## AgYBa₂O₄ [No. 123]
HSE06 results
cell volume V (8 atoms): 160.8 Å³

## sulvanite copper niobium sulfide [No. 215]
HSEsol results
cell volume V (8 atoms): 164.2 Å³

## ZrTaC [No. 157]
HSE06 results
cell volume V (Z = 3): 136.2 Å³
volume per atom: 15.13 Å³

## Ga₄AlAu₃Sr₂ [No. 115]
r2SCAN results
cell volume V: 211.5 Å³
number of atoms in the cell: 10

## anti-NiAs-type niobium nitride
r2SCAN results
cell volume V: 43.64 Å³
number of formula units Z: 2

## Co2CrBr6 [Pnnm]
PBE+U results
cell volume V: 494.6 Å³
number of formula units Z: 2

## PbCo₄Sc₅ [No. 123]
HSE03 results
remark: doubtful: it relaxed to a cell whose proportions differ from the given one's by over 8%
cell volume V (10 atoms): 181.1 Å³
volume per atom: 18.11 Å³

## HfTiZnGa [I-4m2]
PET-OMAD-S (machine-learned potential) results
cell volume V (8 atoms): 130.4 Å³
volume per atom: 16.30 Å³

## Rb4HgNi3F12 [R-3m]
PBE+U results
cell volume V (hexagonal axes, Z = 3): 1003 Å³

## Mg₄CdS₃Te₂ [No. 44]
WC results
cell volume V: 540.9 Å³
number of atoms in the cell: 20
volume per atom: 27.05 Å³

## CuMo₂ [No. 139]
PET-MAD-S 1.6 (machine-learned potential) results
cell volume V (6 atoms): 87.73 Å³
volume per atom: 14.62 Å³

## L12 TiAl3 [Pm-3m]
WC results
cell volume V (4 atoms): 61.54 Å³

## Ca6Sn2NF [Fm-3m]
PBEsol results
cell volume V (Z = 4): 913.6 Å³

## IrTi₅ [No. 65]
r2SCAN results
cell volume V: 194.3 Å³
number of atoms in the cell: 12

## tin sesquiselenide (Sn₂Se₃) [No. 148]
r2SCAN results
cell volume V (hexagonal axes, 30 atoms): 865.0 Å³

## Ag4Al3GaTe8 [Cm]
PET-OMat-S (machine-learned potential) results
cell volume V: 1022 Å³
number of formula units Z: 2